r²SCAN+rVV10 predicts that CsSnBr3 (Cmc21) has a unit cell volume of 773.2 Å³ and a number of atoms in the cell of 20.
HSE06 gives Cr2SiO4 (Fddd) a volume of the conventional unit cell of 625.5 Å³ and a number of formula units Z of 8.
PBE predicts that AlCTiW (P6<sub>3</sub>mc, No. 186) has a cell volume (Z = 2) of 107.9 Å³.
r²SCAN+rVV10 predicts that Ta₂OsPtSn₂ (I4̄2d, No. 122) has a unit cell volume (Z = 4) of 477.1 Å³ and a volume per atom of 19.88 Å³.
r²SCAN+U gives Fe<sub>2</sub>LuO<sub>4</sub> (P1, No. 1) a unit cell volume of 86.38 Å³, a number of atoms in the cell of 7 and a volume per atom of 12.34 Å³.
r²SCAN+rVV10 predicts that AuI<sub>3</sub>Tl (P2<sub>1</sub>/c, No. 14) has a volume of the conventional unit cell (20 atoms) of 733.6 Å³.
r²SCAN+rVV10 predicts that Br<sub>6</sub>SeSn<sub>4</sub> (Cm, No. 8) has a volume of the unit cell (Z = 2) of 665.9 Å³ and a volume per atom of 30.27 Å³.
r2SCAN gives Cu2ZnGeSe3Te (Amm2) a cell volume V of 740.2 Å³, a number of atoms in the cell of 32 and a volume per atom of 23.13 Å³.